Simulation summary

Compound & Symmetry & Theory & Remark & Result \\
\hline
ScInSe$_{2}$ & P6$_{3}$/mmc, No. 194 & r2SCAN meta-GGA & - & unit cell volume (8 atoms) 203.1 Å³ \\
UAu$_{4}$Al & F$\bar{4}$3m, No. 216 & HSE06 hybrid DFT & - & unit cell volume (Z = 4) 480.8 Å³ \\
Al$_{39}$HfN$_{40}$ & Cm, No. 8 & r2SCAN meta-GGA & - & unit cell volume 1683 Å³; number of atoms in the cell 160; volume per atom 10.52 Å³ \\
WTiSe3Te & P-3m1 & rev-vdW-DF2 & - & conventional cell volume (Z = 2) 269.0 Å³ \\
YAl3O6 & R3 & MACE-MPA-0+D3(BJ) (machine-learned potential) & - & unit cell volume (hexagonal axes, 30 atoms) 290.6 Å³ \\
Hf$_{2}$W$_{3}$Mn & R$\bar{3}$m, No. 166 & SCAN & - & unit-cell volume (hexagonal axes, 18 atoms) 298.9 Å³ \\
Al$_{24}$SnGe$_{4}$TcO$_{48}$ & P2, No. 3 & r2SCAN meta-GGA & - & unit-cell volume 786.2 Å³; number of formula units Z 1 \\
ZrOSe & P2$_{1}$3, No. 198 & DFT (PBEsol) & - & unit cell volume (12 atoms) 194.6 Å³ \\
Na6CdCl8 & Fm-3m & PET-MAD-S 1.6 (machine-learned potential) & - & volume of the unit cell (Z = 4) 1403 Å³ \\
MgCN$_{2}$ (magnesium carbodiimide) & R$\bar{3}$m, No. 166 & DFT (PBEsol) & doubtful: it relaxed to a cell whose proportions differ from the given one's by over 8% & unit cell volume (hexagonal axes, 12 atoms) 129.9 Å³ \\
Pt$_{3}$Bi$_{2}$Te$_{2}$ & R$\bar{3}$m, No. 166 & r²SCAN+rVV10 & - & cell volume V (hexagonal axes) 512.2 Å³; number of formula units Z 3 \\
alpha-lanthanum carbide & - & SCAN & - & volume of the unit cell (Z = 2) 102.2 Å³; volume per atom 17.03 Å³ \\
BaPb4Zr2Ti3O15 & Pm & HSE06 hybrid DFT & - & volume of the conventional unit cell (Z = 1) 343.2 Å³ \\
VB & Pnma & DFT (PBEsol) & - & conventional cell volume (8 atoms) 71.03 Å³; volume per atom 8.879 Å³ \\
CSe$_{2}$ (carbon diselenide) & P$\bar{3}$m1, No. 164 & r²SCAN+rVV10 & - & unit-cell volume 50.36 Å³; number of atoms in the cell 3; volume per atom 16.79 Å³ \\
SrCu$_{4}$As$_{2}$ & P4$_{2}$/mnm, No. 136 & r2SCAN meta-GGA & - & unit cell volume 228.5 Å³; number of formula units Z 2 \\